Computed values

formula & space group & functional & remark & result \\
\hline
ZnCd2S2Se & Imm2, #44 & PBEsol & - & conventional cell volume 286.7 Å³; number of atoms in the cell 12 \\
TiMo2S3Se3 & P3m1, #156 & rVV10 & - & conventional cell volume 180.8 Å³; number of atoms in the cell 9; volume per atom 20.09 Å³ \\
Bi2Hf4SbAs & P-3m1, #164 & r2SCAN & - & conventional cell volume 189.8 Å³; number of formula units Z 1; volume per atom 23.72 Å³ \\
Nb6FeBa8O24 & C2/m, #12 & r²SCAN+U & - & conventional cell volume 1107 Å³; number of atoms in the cell 78 \\
VMoN2 & P-3m1 & r2SCAN & - & conventional cell volume 37.10 Å³; number of atoms in the cell 4 \\
EuCs2As5 & Cmc2_1, #36 & PBE+U & - & conventional cell volume 1089 Å³; number of atoms in the cell 32; volume per atom 34.04 Å³ \\
NbScMg2O6 & Fm-3m, #225 & r2SCAN & - & conventional cell volume (Z = 4) 500.2 Å³ \\
FePt & Pm-3m & r2SCAN & not the ground state & conventional cell volume (2 atoms) 28.39 Å³; volume per atom 14.19 Å³ \\
GeSi2N4 & Imma, #74 & GFN1-xTB (tight binding) & - & conventional cell volume (Z = 4) 263.8 Å³; volume per atom 9.420 Å³ \\
PaEuN2 & R-3m, #166 & r2SCAN & - & conventional cell volume (hexagonal axes, 12 atoms) 193.6 Å³; volume per atom 16.13 Å³ \\
GeSiC2 & R3m, #160 & PBEsol & - & conventional cell volume (hexagonal axes) 133.3 Å³; number of formula units Z 3 \\
AgLuFr2Br6 & Fm-3m, #225 & PET-MAD-S 1.6 (machine-learned potential) & - & conventional cell volume 1408 Å³; number of formula units Z 4 \\
Sn2BiKO6 & Amm2, #38 & PBE & - & conventional cell volume 284.4 Å³; number of atoms in the cell 20 \\
Al3InN3Sb & Cm, #8 & WC & - & conventional cell volume 252.9 Å³; number of formula units Z 2 \\
AuYCaTe3 & C2/m, #12 & r²SCAN+rVV10 & - & conventional cell volume (Z = 4) 709.7 Å³ \\
ZrVWC2 & R3m & PET-OMAD-S (machine-learned potential) & - & conventional cell volume (hexagonal axes) 179.2 Å³; number of formula units Z 3; volume per atom 11.95 Å³ \\
Sn2CaBaO6 & P4/mmm, #123 & PBE & - & conventional cell volume 139.7 Å³; number of atoms in the cell 10 \\
LaIrSe3 & Pnma & r2SCAN & - & conventional cell volume 448.2 Å³; number of atoms in the cell 20; volume per atom 22.41 Å³ \\
LaCd4Ba & F-43m, #216 & PBEsol & - & conventional cell volume (Z = 4) 640.4 Å³ \\
NaAuI4O12 & P1, #1 & r2SCAN & - & conventional cell volume 282.6 Å³; number of formula units Z 1 \\
Rh2SrP2 & P3_221, #154 & optB88-vdW & - & conventional cell volume (15 atoms) 286.7 Å³; volume per atom 19.11 Å³ \\
Cr2Ce2Si2C & C2/m, #12 & r2SCAN & - & conventional cell volume (14 atoms) 251.7 Å³; volume per atom 17.98 Å³ \\
Al2AsSb & R3m, #160 & PBE & - & conventional cell volume (hexagonal axes) 641.9 Å³; number of atoms in the cell 24 \\
TiPd3 & P63/mmc & LDA & - & conventional cell volume 112.6 Å³; number of formula units Z 2 \\
In2CTe & R3m, #160 & PBEsol & - & conventional cell volume (hexagonal axes, Z = 3) 290.3 Å³ \\
YScAlN3 & C2/m & PBE & - & conventional cell volume (24 atoms) 278.7 Å³ \\
Ru4NbTaTi2 & P4/mmm, #123 & PET-OMAD-S (machine-learned potential) & - & conventional cell volume 118.8 Å³; number of formula units Z 1 \\
C18H9Cl2F3N4O & P21 & r²SCAN+rVV10 & - & conventional cell volume 839.9 Å³; number of formula units Z 2 \\
Zn2IrLa2 & C2/m, #12 & r2SCAN & - & conventional cell volume (20 atoms) 490.4 Å³ \\
V5SbP6O24 & P1, #1 & r²SCAN+U & - & conventional cell volume 433.8 Å³; number of formula units Z 1 \\
Pd4IrTi5 & P4/mmm, #123 & r2SCAN & - & conventional cell volume (10 atoms) 153.7 Å³; volume per atom 15.37 Å³ \\
TiPbO2S & P4mm, #99 & PBE & - & conventional cell volume 85.78 Å³; number of formula units Z 1; volume per atom 17.16 Å³ \\